HSE (32% exact exchange) gives strained Al39Ga9N48:Se with ε = +1% an energy above the strain-free binary end members of 4 meV per cation.